| formula | symmetry | theory | remark | result |
|---|---|---|---|---|
| Mn₂InGe | I4mm | r2SCAN | - | unit cell volume (Z = 2) 142.2 Å³ |
| Hf₂TiSi₃C₆ | P31m | PBE | - | unit cell volume 153.0 Å³; number of formula units Z 1; volume per atom 12.75 Å³ |
| Al₃AsSb₂ | P3m1 | PET-OMAD-S (machine-learned potential) | - | unit cell volume 161.9 Å³; number of atoms in the cell 6; volume per atom 26.99 Å³ |
| Pb2YSbO6 | C2/c | r2SCAN | - | unit cell volume (Z = 4) 578.4 Å³; volume per atom 14.46 Å³ |
| CdCl2-type MgCl₂ | - | optPBE-vdW | - | unit cell volume (hexagonal axes, Z = 3) 206.0 Å³ |
| Ti8Fe7Al15 | Imm2 | PBE | - | unit cell volume 852.0 Å³; number of atoms in the cell 60; volume per atom 14.20 Å³ |
| CaMn2As2 | P-3m1 | N12 | not the ground state | unit cell volume (Z = 1) 87.67 Å³ |
| InSn₂Te₃ | C2/m | HSE06 | - | unit cell volume (Z = 2) 375.4 Å³ |
| Ag₂Li₂TiS₄ | I4̄2m | PBEsol | - | unit cell volume 363.4 Å³; number of formula units Z 2 |
| Cs₃KHf₄Te₈ | R3m | PET-OMat-S (machine-learned potential) | - | unit cell volume (hexagonal axes) 1638 Å³; number of atoms in the cell 48 |
| NbF₅ | I4/m | CHGNet 0.3.0+D3(BJ) (machine-learned potential) | - | unit cell volume (Z = 2) 173.4 Å³ |
| Y₃AsTe₂ | P3̄m1 | r2SCAN | - | unit cell volume (6 atoms) 166.5 Å³ |
| BiSnI₂ | R3̄m | r2SCAN+rVV10 | - | unit cell volume (hexagonal axes, 24 atoms) 955.9 Å³; volume per atom 39.83 Å³ |
| fluorite TiO₂ | Fm3̄m | GFN1-xTB (tight binding) | - | unit cell volume 108.6 Å³; number of atoms in the cell 12; volume per atom 9.050 Å³ |
| NbRhP | Pnma | r2SCAN | - | unit cell volume (12 atoms) 170.2 Å³ |
| Mg2Pd5P2 | P4/mmm | PBEsol | - | unit cell volume 135.6 Å³; number of formula units Z 1 |
| wurtzite InAs | P6₃mc | GFN1-xTB (tight binding) | - | unit cell volume 112.4 Å³; number of atoms in the cell 4 |
| orthorhombic Mo₂C | - | r2SCAN | - | unit cell volume 149.0 Å³; number of formula units Z 4 |
| SrAgAuSiTe₃Se | P1 | PET-OMat-S (machine-learned potential) | - | unit cell volume (Z = 1) 251.3 Å³; volume per atom 31.42 Å³ |
| NaY₂ScS₄ | C2/m | PBE | - | unit cell volume (16 atoms) 328.6 Å³; volume per atom 20.54 Å³ |
| YScGa₂N₄ | P4/mmm | HSE06 | - | unit cell volume 91.70 Å³; number of atoms in the cell 8 |
| RaBa₂₃Bi₁₅O₆₀(NO₄) | R3m | PBEsol | - | unit cell volume (hexagonal axes) 5569 Å³; number of formula units Z 3; volume per atom 17.85 Å³ |
| Sn₃SiGe₄C₈ | Fmm2 | r2SCAN | - | unit cell volume 841.2 Å³; number of formula units Z 4; volume per atom 13.14 Å³ |
| LaYSbP | R3m | PBEsol | - | unit cell volume (hexagonal axes, 12 atoms) 329.2 Å³ |
| InGaN₂ | R3̄m | PBEsol | - | unit cell volume (hexagonal axes) 131.9 Å³; number of formula units Z 3 |
| AlMoO₄ | C2/m | r2SCAN+D4 | - | unit cell volume 234.5 Å³; number of formula units Z 4 |
| Lu₂CoRu₃ | R3̄m | r2SCAN | - | unit cell volume (hexagonal axes, Z = 3) 296.1 Å³; volume per atom 16.45 Å³ |
| W₃ReS₈ | P6̄m2 | GFN1-xTB (tight binding) | doubtful: it relaxed to a cell whose proportions differ from the given one's by over 8% | unit cell volume 206.5 Å³; number of atoms in the cell 12 |
| ZrN | P63/mmc | LDA | - | unit cell volume 48.40 Å³; number of atoms in the cell 4 |
| Mg2SeTe | P3m1 | PBEsol | - | unit cell volume 118.4 Å³; number of formula units Z 1 |
| ZrIr2 | Fd-3m | r2SCAN | - | unit cell volume (24 atoms) 402.7 Å³ |
| IrIn | C2/m | r2SCAN | - | unit cell volume (Z = 10) 364.2 Å³; volume per atom 18.21 Å³ |